{"compound": "BaMnSe3", "space_group": "C2/c, #15", "method": "r2SCAN+rVV10 shifted to the HSE06 gap", "refractive index at long wavelengths": 4.40, "electronic permittivity": 19.3, "refractive index at 589 nm": 3.05, "birefringence at long wavelengths": 1.055, "birefringence at 589 nm": 0.535, "onset of direct absorption at 1 per μm [eV]": 0.23}
{"compound": "Tl2CaPbO6", "space_group": "R3", "method": "r2SCAN shifted to the HSE06 gap", "refractive index at long wavelengths": 2.35, "electronic permittivity": 5.51, "refractive index at 589 nm": 2.70, "birefringence at long wavelengths": 0.083, "birefringence at 589 nm": 0.146, "onset of direct absorption at 1 per μm [eV]": 1.81}
{"compound": "Rb3AgNp2O9", "space_group": "P-3m1, #164", "method": "r2SCAN shifted to the HSE06 gap", "refractive index at long wavelengths": 2.24, "electronic permittivity": 5.02, "refractive index at 589 nm": 2.40, "birefringence at long wavelengths": 0.039, "birefringence at 589 nm": 0.075, "onset of direct absorption at 1 per μm [eV]": 2.72}
{"compound": "Ba5SrLa2Fe4O15", "space_group": "Cc, #9", "method": "r2SCAN+U shifted to the HSE06 gap", "refractive index at long wavelengths": 2.00, "electronic permittivity": 4.00, "refractive index at 589 nm": 2.05, "birefringence at long wavelengths": 0.028, "birefringence at 589 nm": 0.033, "Abbe number": 27}
{"compound": "Sm2Co(SO4)2(TeO3)2", "space_group": "P-1", "method": "r2SCAN+U shifted to the HSE06 gap", "refractive index at long wavelengths": 1.81, "electronic permittivity": 3.29, "refractive index at 589 nm": 1.84, "birefringence at long wavelengths": 0.083, "birefringence at 589 nm": 0.092, "Abbe number": 43}
{"compound": "Ca(NH3)(H5BN)2", "space_group": "P21/c, #14", "method": "r2SCAN+rVV10 shifted to the HSE06 gap", "refractive index at long wavelengths": 1.61, "electronic permittivity": 2.60, "refractive index at 589 nm": 1.63, "birefringence at long wavelengths": 0.019, "birefringence at 589 nm": 0.021, "Abbe number": 49}
{"compound": "C26H24N2O6", "space_group": "P-1", "method": "r2SCAN+rVV10 shifted to the HSE06 gap", "refractive index at long wavelengths": 1.87, "electronic permittivity": 3.50, "refractive index at 589 nm": 1.97, "birefringence at long wavelengths": 0.453, "birefringence at 589 nm": 0.551, "onset of direct absorption at 1 per μm [eV]": 3.04}
{"compound": "GdMoN3", "space_group": "C2/c, #15", "method": "r2SCAN shifted to the HSE06 gap", "refractive index at long wavelengths": 2.72, "electronic permittivity": 7.41, "refractive index at 589 nm": 2.93, "birefringence at long wavelengths": 0.198, "birefringence at 589 nm": 0.229, "Abbe number": 9.7}
{"compound": "Cs2Te2", "space_group": "Pbam, #55", "method": "r2SCAN+rVV10 shifted to the HSE06 gap", "refractive index at long wavelengths": 2.27, "electronic permittivity": 5.17, "refractive index at 589 nm": 2.69, "birefringence at long wavelengths": 0.416, "birefringence at 589 nm": 0.934, "onset of direct absorption at 1 per μm [eV]": 2.24}
{"compound": "Bi4Ta2O11", "space_group": "P-1, #2", "method": "r2SCAN shifted to the HSE06 gap", "refractive index at long wavelengths": 2.31, "electronic permittivity": 5.35, "refractive index at 589 nm": 2.40, "birefringence at long wavelengths": 0.038, "birefringence at 589 nm": 0.040, "Abbe number": 21}
{"compound": "ordered LiGa0.5Al0.5S2", "space_group": "I-4, #82", "method": "r2SCAN shifted to the HSE06 gap", "refractive index at long wavelengths": 2.09, "electronic permittivity": 4.38, "refractive index at 589 nm": 2.16, "birefringence at long wavelengths": 0.011, "birefringence at 589 nm": 0.016, "Abbe number": 24}
{"compound": "CsBaZnF6", "space_group": "Imma", "method": "r2SCAN shifted to the HSE06 gap", "refractive index at long wavelengths": 1.65, "electronic permittivity": 2.72, "refractive index at 589 nm": 1.83, "birefringence at long wavelengths": 0.251, "birefringence at 589 nm": 0.511, "onset of direct absorption at 1 per μm [eV]": 1.78}
{"compound": "C4N5S3", "space_group": "P-1, #2", "method": "r2SCAN+rVV10 shifted to the HSE06 gap", "refractive index at long wavelengths": 2.56, "electronic permittivity": 6.53, "birefringence at long wavelengths": 1.419, "birefringence at 589 nm": 3.518, "onset of direct absorption at 1 per μm [eV]": 1.26, "computed onset above band gap [eV]": 0.08}
{"compound": "Ca2NbN3", "space_group": "Cmc21, #36", "method": "r2SCAN shifted to the HSE06 gap", "refractive index at long wavelengths": 2.31, "electronic permittivity": 5.35, "refractive index at 589 nm": 2.42, "birefringence at long wavelengths": 0.072, "birefringence at 589 nm": 0.075, "Abbe number": 17}
{"compound": "ZnCm6Si2S14", "space_group": "P3", "method": "r2SCAN shifted to the HSE06 gap", "refractive index at long wavelengths": 2.60, "electronic permittivity": 6.77, "refractive index at 589 nm": 2.76, "birefringence at long wavelengths": 0.015, "birefringence at 589 nm": 0.020, "Abbe number": 13}
{"compound": "ordered Mg0.5Zn0.5SiAs2", "space_group": "I-4, #82", "method": "r2SCAN shifted to the HSE06 gap", "refractive index at long wavelengths": 3.09, "electronic permittivity": 9.54, "refractive index at 589 nm": 3.61, "birefringence at long wavelengths": 0.022, "birefringence at 589 nm": 0.061, "onset of direct absorption at 1 per μm [eV]": 2.10}